- Al4C3(0001)/SnO2(101): r²SCAN+rVV10 with HSE06 band edges valence band offset ΔEv (positive if lower in SnO2) 2.88 eV, conduction band offset ΔEc (positive if lower in SnO2) 2.17 eV
- LaPdCuAs2 [I-4m2, #119]: r2SCAN colour parameter L* 76, a* value -1, CIELAB b* 7, chroma (C*ab) 7
- ordered SrMg0.8Zn0.2 [P4/mmm, #123]: r2SCAN interband ε2 at 3 eV 5.0, interband ε2 at 5 eV 1.8
- AlBN2 [Pmn21, #31], at 8 GPa: r2SCAN first-shell N bond distance (max.) 1.856 angstrom, ΔV/V -2.874 %
- Y2CoPt3Si4 [P-4m2, #115]: PBEsol elastic stiffness c13 144.9 GPa, elastic stiffness c33 244.5 GPa, elastic stiffness c44 75.38 GPa, maximum site-projected spin moment 0.675 μ_B, Poisson's ratio νH in the Hill approximation 0.338, polycrystalline longitudinal sound velocity 5.084 km s⁻¹
- C10H12N2O5S [P21, #4]: r²SCAN+rVV10 sulfur electric field gradient (Vzz) 3.80 ×10²¹ V/m², S-site field-gradient asymmetry parameter 0.47, S quadrupolar coupling constant CQ (absolute value) 6.37 MHz, highest-frequency S NQR line 3.30 MHz
- chalcopyrite ZnSiSb2: HSE06+D3 total magnetic moment per atom 0.00 Bohr magnetons per atom
- HgZn3Se4 [Pmn21]: r²SCAN+rVV10 shifted to the HSE06 gap static index of refraction (electronic only) 2.60, ε∞ 6.76, real refractive index (589 nm) 2.86, long-wavelength Δn 0.032, Δn(589 nm) 0.080, direct absorption onset at α = 1 μm⁻¹ 1.76 eV
- Sr2Sn4Te5S [C2/m, #12]: HSE06 calculated Eg 0.89 eV
- MnZrGeN3 [C2]: r2SCAN (remark: the magnetic order is undecided) total magnetic moment per atom 0.10 Bohr magnetons per atom
- PrPdGa [Pnma, #62]: TASK total magnetic moment per atom 0.79 Bohr magnetons per atom
- Cu2ZnGeTe4(001)/Si(100) interface: r²SCAN+rVV10 shortest distance across the interface 2.27 angstrom
- FrK2At3 [P-3m1]: r²SCAN+rVV10 shifted to the HSE06 gap refractive index for 589 nm light polarised normal to the c axis 1.87, real part of the refractive index for E ∥ c at 589 nm 1.88
- CaSb2F12 [C2, #5]: r²SCAN+rVV10 nearest-neighbour bond length d(Sb–F) 1.85 angstrom, nearest-neighbour bond length d(Ca–F) 2.26 angstrom
- Ir3Si5 [P21/c, #14], (010) surface plane, outermost layer Si, subsurface a half layer of Ir2Si2 and 2 Ir, from the bulk band edges: r2SCAN surface EA 4.02 eV
- MnPdPt2 [P4/mmm, #123]: r2SCAN 3d-projected electron count per Mn site in the occupied bands 5.5, EF-referenced center of mass of the occupied Mn 3d partial DOS -2.79 eV, 4d-projected electron count per Pd site in the occupied bands 9.3, EF-referenced center of mass of the occupied Pd 4d partial DOS -3.07 eV, 5d-projected electron count per Pt site in the occupied bands 9.0, EF-referenced center of mass of the occupied Pt 5d partial DOS -3.20 eV
- a-Se50Sb24Ga19S7: r²SCAN with HSE06's shift (remark: a learned potential made the glass) optical constant n at 1550 nm 3.092
- Ba2MgF6 [I4/mmm], -0.75% biaxial strain in the (001) plane: PBEsol (remark: without LO-TO splitting) highest-frequency Γ mode without LO–TO splitting 524 cm^-1
- ordered Ga0.5Al1.5O3 [R-3, #148], V_O center, site 18f at 0.0 0.31 0.13: r²SCAN with HSE06 band edges (remark: further charges may be stable) (2+/+) double donor level above the valence band 3.60 eV, (2+/+) double donor level below the conduction band 3.28 eV, (+/0) donor level above the valence band 4.05 eV, (+/0) donor level below the conduction band 2.83 eV
- MgZnSe2 [Pmc21]: r²SCAN+rVV10 F_vib including zero-point energy at 50 K 31 meV/atom, F_vib including zero-point energy at 100 K 27 meV/atom, F_vib including zero-point energy at 200 K 7 meV/atom, F_vib including zero-point energy at 298 K -24 meV/atom, F_vib including zero-point energy at 600 K -161 meV/atom, F_vib including zero-point energy at 1000 K -401 meV/atom
- SrCa2LaRh [P4/mmm, #123]: vdW-DF DOS near EF (about ±0.2 eV) 0.761 states/eV per atom
- ordered FeGe0.5Si0.5 [P4/mmm, #123]: r2SCAN shear modulus G 85 GPa, elastic modulus (E) 228 GPa
- CaEu2NbO6 [P21/c, #14]: r2SCAN formation energy from the elements -3.27 eV/atom
- Co2MoSi [P4/mmm, #123]: r²SCAN + SOC spin part of the magnetisation 0.28 T
- MgPd6Ag5 [C2/m, #12], V_Pd^× center (next to 7 Ag, 1 Mg and 4 Pd), 36-atom cell: rev-vdW-DF2 DOS near EF (about ±0.4 eV) 0.494 states/eV per atom
- a-O60Sc40, Al_i center, mean over sites: HSE06 (remark: this method missed its lab check; a learned potential made the glass; only 1 of 5 sites gave a value) E_vert(+2→+3) referenced to the valence band maximum 1.52 eV, unrelaxed charge transition level, energy below E_CBM, +2 → +3 in the +2 geometry 3.80 eV, E_vert(+2→+1) referenced to the valence band maximum 4.43 eV, unrelaxed charge transition level, energy below E_CBM, +2 → +1 in the +2 geometry 0.89 eV
- ZnGeAs2(110)/AlGaAs2(112) [zincblende (110)], fit 2: r²SCAN+rVV10 with HSE06 band edges (remark: not checked against measurements) valence band offset ΔEv (positive if lower in AlGaAs2) 0.38 eV, conduction band offset ΔEc (positive if lower in AlGaAs2) -0.35 eV
- Sr5ZrTi4O15 [R-3m, #166]: r²SCAN shifted to the HSE06 gap direct absorption onset at α = 1 μm⁻¹ 3.93 eV, calculated excess of the optical onset over the energy gap 0.41 eV, direct absorption onset at α = 10 μm⁻¹ 4.24 eV, direct contribution to the absorption coefficient at 589 nm 0.00 per μm, photovoltaic efficiency limit of a 0.5 μm film from direct optical transitions 0.1 %
- MoRu7 [P-6m2, #187], at 600 K: r2SCAN frequency at 50% cumulative lattice thermal conductivity 148 cm^-1, frequency at 90% cumulative lattice thermal conductivity 208 cm^-1
- Ta2Si on a c-BN(001) substrate: r²SCAN with HSE06 band edges (remark: this method failed its lab check) ΦBn 2.97 eV, ΦBp 2.81 eV
- Cd2TaNbO7 [Cm]: PBEsol volume per atom 15.2 Å³ per atom
- VH2(111)/MnTe(10-10) interface: r²SCAN+rVV10 shortest distance across the interface 2.00 angstrom